r2SCAN+U predicts that manganese(III) oxyhydroxide (MnO(OH)) (Cc) has a crystal density of 3.92 g/cc and an energy relative to competing phases of 37 meV/atom. Experimentally, MnO(OH) (phase not stated) has a density of 4.14 g/cm³.
r2SCAN with spin–orbit coupling gives valence-band holes in Cd2SSe (P3m1) a maximum power factor divided by relaxation time at 300 K with a Seebeck coefficient magnitude of at least 100 μV/K of 5.3 ×10¹⁰ W/(m K² s) and a maximum power factor divided by relaxation time at 600 K with a Seebeck coefficient magnitude of at least 100 μV/K of 18 ×10¹⁰ W/(m K² s).
hybrid DFT (HSE06) predicts that interstitial Li in amorphous SrTiO3 (mean over sites) (remark: this method failed its lab check; a learned potential made the glass; the carrier often lies away from the defect) has a (0/1+) CTL above the VBM of 3.96 eV and a donor ionization energy (0/1+) of 0.85 eV.
r2SCAN+rVV10 predicts that AuPoRb (P63/mmc) has a cell volume per atom of 35.0 A^3/atom.
r2SCAN+rVV10 with HSE06 band edges predicts that antisite Hg on the S sublattice in Hg3Rb2S4 (Ibam) (remark: further charges may be stable) has a zero-phonon line (ZPL) for hole capture at q = 0 of 1.45 eV, an E_rel (h⁺ capture at q = 0) of 0.79 eV, a ⟨ħω⟩ (h⁺ capture, initial q = 0) of 13 meV, a classical hole capture barrier (q = 0) of 0.14 eV, a peak emission energy Eem for hole capture at charge 0 (if radiative) of 0.66 eV and a PL FWHM (300 K, hole capture, initial charge 0) of 0.48 eV.
DFT (PBEsol) predicts that Ba4Cl3I2Sb (Cm) has an electron effective mass of 0.46 m₀.
DFT (r2SCAN) predicts that a substitutional Zn atom adjacent to a substitutional Ge atom in diamond cubic silicon (Fd-3m) has a ΔE relative to the closest pair (lowest found, q = -2, d = 3.85 Å) of 0.06 eV, a ΔE relative to the closest pair (lowest found, q = -2, d = 4.52 Å) of 0.03 eV and a ΔE relative to the closest pair (lowest found, q = -2, d = 5.45 Å) of 0.04 eV.
DFT (r2SCAN) gives OScZnZr2 (P4/mmm) a C11 of 185 GPa, a C12 of 127 GPa, a C13 of 84.8 GPa, a C33 of 213 GPa, a C44 of 65.5 GPa and a C66 of 7.8 GPa.
DFT (PBEsol) predicts that Ca5Ir3S12 (P-62m) has a DOS near EF (about ±0.4 eV) of 0.599 states/eV per atom.
HSE06 with spin–orbit coupling predicts that HT-TiPtGe (Pnma) has a ni(300 K) of 5.9e+19 cm⁻³, a ni(600 K) of 1.6e+20 cm⁻³ and a ni(900 K) of 3.2e+20 cm⁻³.
DFT (r2SCAN) predicts that AuPdY2 (P4/mmm) has a theoretical electronic band gap Eg with SOC included of 0.00 eV.
r2SCAN+rVV10 predicts that CeNa2SrTe4 (P2/m) has an electron effective mass of 30.00 m₀.
r2SCAN+rVV10 predicts that Cd2Cl7Cs2Tl (I4/mmm) has an electron eff. mass (ab plane) of 0.36 m₀ and an effective mass of electrons along the crystallographic c axis of 2.0 m₀.
DFT (r2SCAN) gives Ca2N2Rh (I4/mmm) a zz component of the N electric-field-gradient tensor in its principal axis system of -4.67 ×10²¹ V/m², a ηQ(N) of 0.00, a N NQCC (absolute value) of 2.31 MHz and a highest ν_NQR(N) of 1.73 MHz.
DFT (r2SCAN) gives zircon-type cerium(IV) silicate an average Bader charge of Ce of 2.52 e, an average Bader charge of Si of 3.31 e and an average Bader charge of O of -1.46 e.
HISS predicts that FrRb2TaO4 (I-42m) (remark: without LO-TO splitting) has a top zone-centre optical mode of 868 cm^-1.